r2SCAN+rVV10 gives ordered Mg₀.₂₅Hg₀.₂₅Zn₀.₅Se in I4̄2m a m* of holes parallel to the (001) plane of 0.68 m_e and a c-axis hole mass m_h,c of 0.84 m_e.
r2SCAN+rVV10 predicts that Br₃Cl₂HK₆ in C2/m has a hole effective mass at 14 degrees from the direction perpendicular to the ab plane of 14 m_e, a hole effective mass along the b axis of 41 m_e and an effective hole mass along a direction 14° from the a axis of 45 m_e.
r2SCAN+rVV10 predicts that RhS₄Sb in C2/m has an effective hole mass along a direction 2° from the a axis of 0.96 m_e, a hole effective mass along the b axis of 1.1 m_e and a hole effective mass at 2 degrees from the direction perpendicular to the ab plane of 4.0 m_e.
r2SCAN gives GaO₆SbZr in P4₂nm a m* of holes parallel to the (001) plane of 1.7 m_e and a c-axis hole mass m_h,c of 2.0 m_e.
r2SCAN+rVV10 gives ordered Cs₀.₄Na₀.₆Cl in Immm a hole effective mass along the b axis of 5.0 m_e, an a-axis hole effective mass of 30 m_e and a c-axis hole mass m_h,c of 36 m_e.
r2SCAN+rVV10 gives Ba2Cd2Sb3 in C2/m a hole effective mass along the b axis of 0.15 m_e, a hole effective mass at 10 degrees from the direction perpendicular to the ab plane of 0.49 m_e and an effective hole mass along a direction 10° from the a axis of 2.9 m_e.
r2SCAN+rVV10 predicts that At₃Rh in C2/m has a hole mass along an axis tilted 9° from [101] of 1.1 m_e, a hole effective mass along the b axis of 2.0 m_e and a hole mass along an axis tilted 8° from [101̄] of 4.3 m_e.
r2SCAN+U predicts that V5O12 in P21/c has a hole effective mass along the b axis of 6.2 m_e and an effective hole mass along a direction 2° from the a axis of 7.2 m_e.